ordered Ba0.25Sr0.75CaSn in Pm, No. 6
functional: PET-MAD-S 1.6 (machine-learned potential)
unit cell volume (12 atoms): 429.7 Å³

Mg3Zn3GeO8 in C2/m
functional: r2SCAN
unit cell volume (Z = 2): 301.1 Å³

BaTiGe in P4/nmm, No. 129
functional: PBE
unit cell volume: 194.0 Å³
number of atoms in the cell: 6

LiZr3N4 in I4/mmm
functional: r2SCAN
unit cell volume: 184.6 Å³
number of atoms in the cell: 16